compound  symmetry  system  method  result
rhombohedral NaDyS2  R-3m  at a temperature of 600 K  r²SCAN  phonon frequency at which cumulative κ_lat reaches 50% of the total 66 cm^-1; phonon frequency at which cumulative κ_lat reaches 90% of the total 122 cm^-1
orthorhombic CaTi2O5  Pmmn  Pd at the Ti position  r2SCAN, against HSE06's band edges  donor transition level below the conduction band minimum 3.02 eV; acceptor CTL w.r.t. VBM 3.02 eV; depth of the deepest CTL from the closest band edge 1.81 eV
hexagonal Sc6Sn2Ge  P-62m  -  r²SCAN  mean Bader basin volume V_Bader of Sc 14.4 Å³; mean Bader basin volume V_Bader of Sn 41.5 Å³; mean Bader basin volume V_Bader of Ge 36.0 Å³
orthorhombic Zr2Mn3Fe  Ama2  -  r²SCAN  formation energy per atom -0.11 eV per atom
rhombohedral Ag6In  R-3  -  r²SCAN  average volume per atom 18.1 Å^3/atom
rhombohedral SrMgRhCu  R3m  -  r²SCAN  interband part of Im ε(ω) at a photon energy of 0.5 eV 22; interband part of Im ε(ω) at a photon energy of 0.75 eV 17; interband part of Im ε(ω) at a photon energy of 1 eV 22; interband part of Im ε(ω) at a photon energy of 1.25 eV 15; interband part of Im ε(ω) at a photon energy of 1.5 eV 13; interband part of Im ε(ω) at a photon energy of 2 eV 13
marcasite-type RuP2  -  -  r²SCAN  Fröhlich coupling constant α for electrons 0.327; polaron binding energy E_pol (electron) 16 meV; polaronic electron mass 0.75 m₀; effective LO phonon energy ħω_LO 48 meV
TaNb3N4O4  C2  -  r²SCAN  average volume per atom 13.2 Å^3/atom